Calculated properties

The Al_Zr–Sc_Hf pair in ordered Hf0.5Zr0.5O2 in Pc, #7 (an ordered alloy) was studied in DFT-HSE06 (remark: Al_Zr–Sc_Hf(+2) can rearrange into a lower defect; the host may rearrange around Al_Zr–Sc_Hf(+2); Al_Zr–Sc_Hf can rearrange into a lower defect; shallow levels aren't counted), where its highest stable charge equals 2 e.

Within DFT-r2SCAN, Pt3MnSr2Sb4 in P-4m2, #115 is found to have a states at Fermi level with spin-orbit coupling of 0.31 per eV per atom.